Simulation summary

[r2SCAN] Ni2Cu2N in P4/mmm: cell volume V (5 atoms) = 52.71 Å³
[r2SCAN+D3(BJ)] Hf3SSe3Te2 in P3m1: cell volume V = 238.7 Å³, number of atoms in the cell = 9, volume per atom = 26.52 Å³
[r2SCAN+rVV10] Mo2TeS3 in P3m1: cell volume V (6 atoms) = 118.2 Å³
[r2SCAN] Sc2WMn5B2 in P4/mbm: cell volume V (20 atoms) = 257.0 Å³